Compound & Symmetry & Functional & Result \\
\hline
Ca2MgZn4Ge3 & P-4m2 & r2SCAN & unscreened plasma energy of free electrons 3.65 eV; least unscreened plasma energy over polarisations 1.54 eV; lowest plasmon 13.66 eV; sunlight absorbed by an opaque piece 47 %; daylight through a 10 nm film 20 %; width of hyperbolic range 0.54 eV \\
BaMgZn₂Ga₂ intermetallic & P3̄m1, no. 164 & r2SCAN & unscreened plasma energy of free electrons 4.65 eV; least unscreened plasma energy over polarisations 3.87 eV; lowest plasmon 10.98 eV; sunlight absorbed by an opaque piece 42 %; daylight through a 10 nm film 16 %; width of hyperbolic range 0.00 eV \\
GePd₄Si₃Y₂ & P4̄m2, no. 115 & r2SCAN & unscreened plasma energy of free electrons 5.18 eV; least unscreened plasma energy over polarisations 3.92 eV; lowest plasmon 16.70 eV; plasmonic quality −ε1/ε2 at 633 nm 0.52; sunlight absorbed by an opaque piece 39 %; daylight through a 10 nm film 39 % \\
C₂NO₃Sc₆ & C2/m, no. 12 & r2SCAN & unscreened plasma energy of free electrons 3.93 eV; least unscreened plasma energy over polarisations 3.78 eV; lowest plasmon 1.36 eV; width of clear window above plasmon 0.39 eV; sunlight absorbed by an opaque piece 62 %; daylight through a 10 nm film 64 % \\
Ba₃Cu₂Ga₃ intermetallic & C2/m, no. 12 & r2SCAN & unscreened plasma energy of free electrons 3.03 eV; least unscreened plasma energy over polarisations 2.24 eV; lowest plasmon 9.63 eV; plasmonic quality −ε1/ε2 at 633 nm 0.41; sunlight absorbed by an opaque piece 41 %; daylight through a 10 nm film 37 % \\
Nb2Pd3Pt4 & C2/m & r2SCAN & unscreened plasma energy of free electrons 3.46 eV; least unscreened plasma energy over polarisations 2.89 eV; sunlight absorbed by an opaque piece 40 %; daylight through a 10 nm film 14 %; width of hyperbolic range 0.00 eV; mean interband ε2 from 800 to 2500 nm 41 \\
Ba₂Pt₄GaSn₃ intermetallic & P4̄m2, no. 115 & r2SCAN & unscreened plasma energy of free electrons 4.09 eV; least unscreened plasma energy over polarisations 2.99 eV; lowest plasmon 11.75 eV; plasmonic quality −ε1/ε2 at 633 nm 0.61; sunlight absorbed by an opaque piece 37 %; daylight through a 10 nm film 36 % \\
lanthanum platinum tin boride (La₂Pt₆SnB) & R3̄m, no. 166 & r2SCAN & unscreened plasma energy of free electrons 3.23 eV; least unscreened plasma energy over polarisations 3.04 eV; lowest plasmon 11.48 eV; plasmonic quality −ε1/ε2 at 633 nm 0.04; sunlight absorbed by an opaque piece 44 %; daylight through a 10 nm film 25 % \\
SrMgRhZn₂ intermetallic & P4/mmm, no. 123 & r2SCAN & unscreened plasma energy of free electrons 4.55 eV; lowest plasmon 11.73 eV; sunlight absorbed by an opaque piece 54 %; daylight through a 10 nm film 38 %; width of hyperbolic range 0.00 eV; mean interband ε2 from 800 to 2500 nm 6.6 \\
ZrTiSi4 & Amm2 & r2SCAN & unscreened plasma energy of free electrons 2.85 eV; least unscreened plasma energy over polarisations 2.00 eV; lowest plasmon 18.65 eV; sunlight absorbed by an opaque piece 46 %; daylight through a 10 nm film 18 %; width of hyperbolic range 0.00 eV \\
CaMnIn₅ intermetallic & P4/mmm, no. 123 & r2SCAN & unscreened plasma energy of free electrons 5.45 eV; least unscreened plasma energy over polarisations 5.07 eV; lowest plasmon 11.70 eV; plasmonic quality −ε1/ε2 at 633 nm 0.49; sunlight absorbed by an opaque piece 28 %; daylight through a 10 nm film 17 % \\
thulium nickel silicide (TmNi₂Si₂) & I4/mmm, no. 139 & r2SCAN & unscreened plasma energy of free electrons 5.17 eV; least unscreened plasma energy over polarisations 4.65 eV; lowest plasmon 17.30 eV; plasmonic quality −ε1/ε2 at 633 nm 0.22; sunlight absorbed by an opaque piece 41 %; daylight through a 10 nm film 42 % \\
MoRh₅Pt₆ intermetallic & Immm, no. 71 & r2SCAN & unscreened plasma energy of free electrons 4.53 eV; least unscreened plasma energy over polarisations 4.22 eV; plasmonic quality −ε1/ε2 at 633 nm 0.77; sunlight absorbed by an opaque piece 22 %; daylight through a 10 nm film 11 %; width of hyperbolic range 0.00 eV \\
scandium silver silicide (Sc₃Ag₄Si₄) & Immm, no. 71 & r2SCAN & unscreened plasma energy of free electrons 2.87 eV; least unscreened plasma energy over polarisations 1.97 eV; lowest plasmon 14.46 eV; sunlight absorbed by an opaque piece 49 %; daylight through a 10 nm film 21 %; width of hyperbolic range 0.00 eV \\
iron niobium sulfide (FeNb₃S₆) & P6₃22, no. 182 & r2SCAN & unscreened plasma energy of free electrons 1.48 eV; lowest plasmon 21.75 eV; sunlight absorbed by an opaque piece 66 %; daylight through a 10 nm film 40 %; mean interband ε2 from 800 to 2500 nm 6.2 \\
MgTaCoIr intermetallic & F4̄3m, no. 216 & r2SCAN & unscreened plasma energy of free electrons 2.99 eV; lowest plasmon 16.27 eV; sunlight absorbed by an opaque piece 50 %; daylight through a 10 nm film 21 %; mean interband ε2 from 800 to 2500 nm 23 \\
palladium indium arsenide (Pd₈In₂As) & P4/mmm, no. 123 & r2SCAN & unscreened plasma energy of free electrons 3.91 eV; least unscreened plasma energy over polarisations 3.41 eV; plasmonic quality −ε1/ε2 at 633 nm 0.48; sunlight absorbed by an opaque piece 36 %; daylight through a 10 nm film 22 %; width of hyperbolic range 0.00 eV \\
BaAg₃Ga intermetallic & Imma, no. 74 & r2SCAN & unscreened plasma energy of free electrons 3.33 eV; least unscreened plasma energy over polarisations 3.25 eV; lowest plasmon 8.09 eV; plasmonic quality −ε1/ε2 at 633 nm 0.39; sunlight absorbed by an opaque piece 39 %; daylight through a 10 nm film 32 % \\
PdAgZn₄ intermetallic & C2/m, no. 12 & r2SCAN & unscreened plasma energy of free electrons 7.95 eV; least unscreened plasma energy over polarisations 7.07 eV; lowest plasmon 12.05 eV; plasmonic quality −ε1/ε2 at 633 nm 1.4; sunlight absorbed by an opaque piece 24 %; daylight through a 10 nm film 34 % \\
La₂Pt₃Zn₄Ga intermetallic & P4̄m2, no. 115 & r2SCAN & unscreened plasma energy of free electrons 4.46 eV; least unscreened plasma energy over polarisations 2.83 eV; lowest plasmon 13.19 eV; plasmonic quality −ε1/ε2 at 633 nm 0.47; sunlight absorbed by an opaque piece 37 %; daylight through a 10 nm film 33 % \\
calcium magnesium copper germanide (Ca₂MgCu₄Ge₃) & P4̄m2, no. 115 & r2SCAN & unscreened plasma energy of free electrons 5.10 eV; lowest plasmon 13.86 eV; plasmonic quality −ε1/ε2 at 633 nm 0.72; sunlight absorbed by an opaque piece 39 %; daylight through a 10 nm film 48 %; width of hyperbolic range 0.00 eV \\
IrPdZnGa intermetallic & F4̄3m, no. 216 & r2SCAN & unscreened plasma energy of free electrons 6.29 eV; lowest plasmon 19.14 eV; plasmonic quality −ε1/ε2 at 633 nm 0.24; sunlight absorbed by an opaque piece 38 %; daylight through a 10 nm film 31 %; mean interband ε2 from 800 to 2500 nm 23 \\
ScAu₃Al₂ intermetallic & P6₃/mmc, no. 194 & r2SCAN & unscreened plasma energy of free electrons 4.60 eV; least unscreened plasma energy over polarisations 2.21 eV; lowest plasmon 13.26 eV; plasmonic quality −ε1/ε2 at 633 nm 0.29; sunlight absorbed by an opaque piece 36 %; daylight through a 10 nm film 23 % \\
TbCoGa5 & P4/mmm & r2SCAN & unscreened plasma energy of free electrons 4.80 eV; least unscreened plasma energy over polarisations 3.62 eV; lowest plasmon 14.93 eV; sunlight absorbed by an opaque piece 42 %; daylight through a 10 nm film 16 %; width of hyperbolic range 0.00 eV \\